{"compound": "Cd4S2SeTe", "space_group": "I-42m", "method": "vdW-DF-C09", "volume of the conventional unit cell (16 atoms) [Å³]": 449.7, "volume per atom [Å³]": 28.11}
{"compound": "Y3Sc2Al3O12", "space_group": "Ia-3d", "method": "r2SCAN meta-GGA", "volume of the conventional unit cell [Å³]": 1875, "number of formula units Z": 8}
{"compound": "AcO4V", "space_group": "P2_1/c", "method": "r2SCAN meta-GGA", "volume of the conventional unit cell (24 atoms) [Å³]": 353.3, "volume per atom [Å³]": 14.72}
{"compound": "AlAsIn3Sb3", "space_group": "Pmm2", "method": "r2SCAN+D4", "volume of the conventional unit cell (8 atoms) [Å³]": 251.3}